Simulation summary

## tetragonal Ba4RuSi in P4/nmm
r2SCAN meta-GGA results
calculated band gap E_g: 0.00 eV

## tetragonal FePt5Bi in P4/mmm
r2SCAN meta-GGA results
bulk elastic modulus: 172 GPa

## monoclinic RbHBrCl in Cm
r2SCAN+rVV10 results
distance to the convex hull: 48 meV/atom
cohesive energy: 2.78 eV atom⁻¹
D_calc: 2.61 g/cm³

## tetragonal PtSnO4 in I41md, (100) slab, terminated by O over PtSnO2, from the bulk band edges
HSE06 hybrid DFT results
surface electron affinity χ: 5.61 eV

## RhGa3 in Cmcm
r2SCAN meta-GGA results
Eliashberg coupling constant λ: 0.56
Σλ_ν/λ for the three lowest phonon branches (ν = 1–3): 35 %
critical temperature for superconductivity: 1.5 K
superconducting critical temperature T_c (anisotropic calculation): 1.6 K
superconducting transition temperature from the McMillan formula: 1.7 K
superconducting transition temperature from the Allen–Dynes formula: 1.8 K

## orthorhombic Fr5Am2S4ICl8 in Immm
r2SCAN+rVV10 results
distance to the convex hull: 38 meV/atom
D_calc: 5.06 g/cm³
SOC-corrected formation energy: -1.909 eV atom⁻¹

## orthorhombic MnFeGa2 in Pmmm
r2SCAN meta-GGA results
net magnetization: 0.00 μB/atom

## orthorhombic K2Na2TiTe4 in C222
AM05 results
calculated band gap E_g: 1.29 eV

## triclinic CaSi2O5 in P-1, Al substituting for Si (AlSi), site 1a at 0 0 0
r2SCAN with HSE06 band edges results
remark: further charges may be stable
charge-state transition level (-/0) referenced to the VBM: 1.62 eV
charge-state transition level (-/0) under the CBM: 5.32 eV

## tetragonal PdGa4 in P-421c
r2SCAN meta-GGA results
V_zz(Pd): -1.77 ×10²¹ V/m²
EFG asymmetry parameter η at the Pd site: 0.00
size of the Pd NMR quadrupolar coupling C_Q: 28.2 MHz
Pd NQR frequency ν_NQR (highest line): 8.46 MHz
V_zz(Ga): -5.42 ×10²¹ V/m²
EFG asymmetry parameter η at the Ga site: 0.70

## monoclinic ScHf3Zr in Cm
PET-OMAD-S (machine-learned potential) results
bulk elastic modulus: 95 GPa

## CoO2 in C2/m
r2SCAN+U+rVV10 results
in-plane effective electron mass m*_e,∥: 2.8 m_e
n-type DOS effective mass: 8.4 m_e
N_c at 300 K: 6.1e+20 cm⁻³
separation between the lowest conduction band and the next one of the same spin: 0.86 eV
hole effective mass m_p*: 2.0 m_e
in-plane effective mass of holes: 2.3 m_e

## CdSiP2 chalcopyrite
r2SCAN meta-GGA results
length of lattice vector a: 5.693 Å
length of lattice vector c: 10.47 Å
D_calc: 3.962 g/cm³
⟨d_NN⟩: 2.332 Å
experiment: a = 5.678 Å, density 4 g/cm³ (chalcopyrite)

## orthorhombic Ge(PO4)F in Pnma
r2SCAN meta-GGA results
u_rms(O) along a at 298 K: 0.094 Å
b-axis RMS displacement of O at 298 K: 0.087 Å
square root of the c-axis mean-square displacement (MSD) of O at 298 K: 0.078 Å
u_rms(F) along a at 298 K: 0.064 Å
b-axis RMS displacement of F at 298 K: 0.109 Å
square root of the c-axis mean-square displacement (MSD) of F at 298 K: 0.087 Å

## PuMg2CrH8 in P-3m1
r2SCAN meta-GGA results
N(E_F) including spin-orbit coupling: 0.31 per eV per atom

## Cu27Ag13 in P1
r2SCAN meta-GGA results
calculated band gap E_g: 0.00 eV